r2SCAN meta-GGA run on Ra2N2(CN2) (C2/m, no. 12) finished: volume of the unit cell = 296.4 Å³, number of atoms in the cell = 14, volume per atom = 21.17 Å³
HSE03 run on Fe4SbAs (Imma) finished: volume of the unit cell = 379.1 Å³, number of formula units Z = 4, volume per atom = 15.80 Å³
AM05 run on Fe2BP3O12 (P63/m) finished: volume of the unit cell = 424.4 Å³, number of formula units Z = 2, volume per atom = 11.79 Å³
r2SCAN meta-GGA run on YCuMnGe2 (I-4m2, no. 119) finished: volume of the unit cell (10 atoms) = 174.4 Å³
rigid-ion Morse (force field) run on CoFe2O4 (Fd-3m, no. 227) finished: volume of the unit cell = 577.2 Å³, number of formula units Z = 8
r2SCAN+rVV10 run on wurtzite MgS (P6_3mc, no. 186) finished: volume of the unit cell (Z = 2) = 90.04 Å³, volume per atom = 22.51 Å³
r2SCAN+rVV10 run on KHf6N8 (P-3m1) finished: volume of the unit cell (Z = 2) = 430.8 Å³
GGA-PBE run on In3AlTe4 (Cmcm) finished: volume of the unit cell = 1065 Å³, number of formula units Z = 4
r2SCAN meta-GGA run on PuGa5 (Immm, no. 71) finished: volume of the unit cell = 229.0 Å³, number of formula units Z = 2, volume per atom = 19.08 Å³
optPBE-vdW run on Cd3ZnSe2Te2 (R3m, no. 160) finished: volume of the unit cell (hexagonal axes) = 759.9 Å³, number of formula units Z = 3
r2SCAN meta-GGA run on CaFeCoSi2 (I-4m2, no. 119) finished: volume of the unit cell = 149.7 Å³, number of atoms in the cell = 10, volume per atom = 14.97 Å³
r2SCAN+rVV10 run on C14H9Fe2O7PS2 (P-1, no. 2) finished: volume of the unit cell (Z = 2) = 854.0 Å³
r2SCAN meta-GGA run on TaNb2C3 (P4/nmm) finished: volume of the unit cell (Z = 2) = 134.5 Å³
PET-OMat-S (machine-learned potential) run on ordered Cd0.5Hg0.5S0.5Se0.5 (R3m, no. 160) finished: volume of the unit cell (hexagonal axes, 24 atoms) = 681.9 Å³
r2SCAN meta-GGA run on ordered Hg0.5Mg0.5Se0.5Te0.5 (Pmn2_1, no. 31) finished: volume of the unit cell = 246.1 Å³, number of atoms in the cell = 8
r2SCAN meta-GGA run on HgMg3S3Te (R3m, no. 160) finished: volume of the unit cell (hexagonal axes) = 617.6 Å³, number of formula units Z = 3